According to HSE, GdCoPbSi2 (Aem2) has a volume per atom of 18.7 Å^3/atom. According to PET-MAD-S 1.6 (machine-learned potential), SrPbF4 (R-3m) has a lowest optical phonon frequency at Γ (imaginary shown as negative) of 67.04 cm-1, an average lattice thermal conductivity at 300 K of 2.193 W/m·K, a lattice thermal conductivity κ⊥ (normal to c) at 300 K of 2.363 W/m·K, a c-axis phonon thermal conductivity κph at T = 300 K of 1.855 W/m·K and a mean phonon thermal conductivity κph at 300 K, excluding phonon-isotope scattering of 2.194 W/m·K.